DFT results

r²SCAN predicts that Co3Fe2Mn [#164] has a crystal density of 8.27 g/cm3, a decomposition energy (negative if stable) of -5 meV per atom, a cohesive energy (E_coh) of 4.68 eV atom⁻¹ and a density of states at the Fermi energy of 0.15 per eV per atom.
GGA-PBE predicts that MgCNi3 [Pm-3m] (at 12 GPa) has a calculated energy gap of 0.00 eV. In experiments on MgCNi3 (perovskite, Pm-3m) at ambient pressure, the band gap is 0 eV (a metal, no gap).
GGA-PBE gives In2LuScO6 [#164] a direction-averaged hole mass mh (harmonic mean) of 1.619 m_0.
r²SCAN predicts that CdMgLi [#62] has a crystal density of 4.03 g/cm3, a decomposition energy (negative if stable) of 32 meV per atom, a cohesive energy (E_coh) of 1.63 eV atom⁻¹ and a density of states at the Fermi energy of 0.36 per eV per atom.